Computed values

- YNbPd2Se5 (C2/m): r2SCAN+rVV10 net magnetic moment 0.00 μB/formula unit